First-principles data

crystal  symmetry  functional  result
KCaP3O9  P-6c2  r2SCAN  nearest-neighbour P–O distance 1.49 angstrom; nearest-neighbour Ca–O distance 2.33 angstrom; nearest-neighbour K–O distance 2.79 angstrom
rhombohedral lithium lanthanum telluride Li3LaTe3  No. 148  r²SCAN+rVV10  nearest-neighbour Li–Te distance 2.78 angstrom; nearest-neighbour La–Te distance 3.21 angstrom
ZrCo2Ni  P4/mmm  r2SCAN  NN Co–Co separation 2.60 angstrom; nearest-neighbour Zr–Ni distance 2.60 angstrom
Hf3NiPd2Al3  P-62m  r2SCAN  nearest-neighbour Ni–Al distance 2.45 angstrom; nearest-neighbour Pd–Al distance 2.72 angstrom; nearest-neighbour Hf–Pd distance 2.78 angstrom
monoclinic strontium protactinium neptunium sulfide Sr2PaNpS6  No. 14  r²SCAN+rVV10  nearest-neighbour Pa–S distance 2.63 angstrom; nearest-neighbour Np–S distance 2.77 angstrom; nearest-neighbour Sr–S distance 2.97 angstrom
orthorhombic NpBr2Cl3  No. 44  r²SCAN+rVV10  nearest-neighbour Np–Cl distance 2.46 angstrom; nearest-neighbour Np–Br distance 2.62 angstrom
Sr2CoWO6  C2/m  r²SCAN+U  nearest-neighbour W–O distance 1.92 angstrom; nearest-neighbour Co–O distance 2.09 angstrom; nearest-neighbour Sr–O distance 2.53 angstrom
orthorhombic sodium hydrogen difluoride  No. 58  r2SCAN  nearest-neighbour H–F distance 1.14 angstrom; nearest-neighbour Na–F distance 2.30 angstrom